First-principles data

## R-3 La4Ti3O12(0001) on R-3m KPrTe2(0001)
r²SCAN+rVV10 with HSE06 band edges results
remark: 4f levels left out
barrier height for holes going from La₄Ti₃O₁₂ to KPrTe₂: -1.62 eV
barrier height for electrons going from KPrTe₂ to La₄Ti₃O₁₂: 1.28 eV

## double perovskite La₂CoIrO₆
PBEsol+U results
static k value: 21.9